Computed values

Crystal	Space group	System	Method	Remark	Result
BaMgO2	P4/nmm, tetragonal	manganese atom occupying a magnesium lattice site (Mn_Mg)	r2SCAN with HSE06 band edges	-	unpaired electrons (charge +3) 2; unpaired electrons (charge +2) 3; unpaired electrons (charge +1) 4; unpaired electrons (charge 0) 5
C8H7KO2S	P21/c	S vacancy	r2SCAN+rVV10 with HSE06 band edges	-	unpaired electrons (charge +2) 0.00; unpaired electrons (charge +1) 1; unpaired electrons (charge 0) 0.00
α-dilithium oxide	-	vacancy on the lithium sublattice (V_Li)	r2SCAN with HSE06 band edges	further charges may be stable	unpaired electrons (charge 0) 1; unpaired electrons (charge -1) 0.00
BaZn2(AsO4)2	P21/c, monoclinic	nitrogen atom occupying an oxygen lattice site (N_O), at (0.24, 0.08, 0.82) on a 4e lattice site	r2SCAN with HSE06 band edges	-	unpaired electrons (charge +1) 2; unpaired electrons (charge 0) 1; unpaired electrons (charge -1) 0.00